DFT results

Task: estimate the r2SCAN shifted to the HSE06 gap result for trigonal Ba₃In₂O₉W [P3̄m1].
Answer: zero-frequency electronic refractive index 2.07, electronic dielectric constant 4.30, refractive index at 589 nm 2.13, double refraction at long wavelengths 0.005, 589 nm birefringence 0.004 and Abbe number (νd) 28

Task: estimate the HSE06 result for tetragonal CCdN₂ [I4̄2d] (biaxial ε∥ = -1.5%, (100) plane) (remark: without LO-TO splitting).
Answer: highest Γ-point phonon frequency 2106 cm^-1

Task: estimate the r2SCAN+rVV10 with HSE06 band edges result for a sulfur self-interstitial (Sᵢ) in rhombohedral Cd₅S₄Se [R3m] (at the allowed chemical potentials that minimize its formation energy).
Answer: midgap formation energy 1.58 eV

Task: estimate the r2SCAN result for monoclinic Cu₂InS₂Te [Cc].
Answer: shortest Cu–S distance 2.25 Å, shortest In–S distance 2.48 Å and shortest Cu–Te distance 2.54 Å

Task: estimate the PBEsol result for cubic CoSiW [F4̄3m].
Answer: atomic volume 13.9 Å³ per atom

Task: estimate the SCAN result for cubic PbV₃ [Pm3̄n] (constrained to the V₃Pt lattice).
Answer: electronic density of states near the Fermi level (within about 0.2 eV) 1.125 states/eV per atom

Task: estimate the PET-MAD-S 1.6 (machine-learned potential) result for monoclinic Cl₂I₂InNaRb₂ [P2/m] (remark: doubtful: the cell and its end members may not have kept one structure).
Answer: alloy formation enthalpy from the P2/m parent compounds Rb₂NaInI₄ and Rb₂NaInCl₄ 38.29 meV atom⁻¹

Task: estimate the r2SCAN result for cubic Al₃ClGe₃Na₄O₁₂ [P4̄3n].
Answer: bulk modulus B 56 GPa

Q: What does r2SCAN give for monoclinic PSb₅Sc₆ [C2/m]?
A: The ΔEf is -1.19 eV atom⁻¹.

Task: estimate the r2SCAN result for orthorhombic Ir₃NbTa₂ [Imma].
Answer: niobium electric field gradient (Vzz) -1.87 ×10²¹ V/m², magnitude of the Nb quadrupole coupling constant 14.5 MHz and frequency of the uppermost Nb NQR line 2.27 MHz

Task: estimate the PBEsol result for SrAuF5 [P-1].
Answer: average high-frequency dielectric constant 2.405 and static refractive index n(0) averaged over directions 1.551

Q: What does r2SCAN give for tetragonal HfPtRhZn [I4̄m2]?
A: The elastic tensor component C11 is 258 GPa, the elastic tensor component C12 is 168 GPa, the elastic tensor component C13 is 168 GPa, the elastic tensor component C33 is 288 GPa, the elastic tensor component C44 is 97.1 GPa and the elastic tensor component C66 is 130 GPa.